Calculated properties

RuTa2O6 [P4_2/mnm] by r2SCAN -> cell volume 207.2 Å³, number of atoms in the cell 18, volume per atom 11.51 Å³
Hf2ZrTiO8 [Pmm2] by SevenNet-l3i5 (machine-learned potential) -> cell volume 133.3 Å³, number of formula units Z 1, volume per atom 11.10 Å³